Within the learned potential PET-MAD, at its own relaxed structure and not DFT's, Sc4B3Bi (P321) is found to have a volume after relaxation with a machine learning potential of 16.63 Å^3/atom, a formation energy from a machine learning potential at its own optimized geometries of -0.673 eV per atom and a ML-potential decomposition energy (negative if stable, all structures relaxed with the same potential) of 101 meV/atom.